Simulation summary

BiSbTeSe2 in R3m, no. 160; r2SCAN meta-GGA; unit cell volume (hexagonal axes, Z = 3) 468.0 Å³